First-principles data

[dielectric-dependent PBE0] amorphous LaNbO4/GaN insulator-semiconductor interface (remark: a learned potential made the glass): computed insulator gap = 5.36 eV
[dielectric-dependent PBE0] amorphous SiO1.22N0.52/GaN insulator-semiconductor interface (remark: a learned potential made the glass): computed insulator gap = 6.576 eV
[dielectric-dependent PBE0] amorphous Si0.6Ge0.4O2/1L MoS2 insulator-semiconductor interface (remark: a learned potential made the glass; this method failed its lab check): computed insulator gap = 8.542 eV